Calculated properties

At the GGA-PBEsol level, Ta4Nb3WIr2 (space group Amm2) (remark: doubtful: it relaxed to a cell whose proportions differ from the given one's by over 8%) shows a volume of the conventional unit cell (20 atoms) of 333.1 Å³.

At the MACE-MPA-0 (machine-learned potential) level, TiSiGe (space group Fdd2) shows a volume of the conventional unit cell (24 atoms) of 360.5 Å³.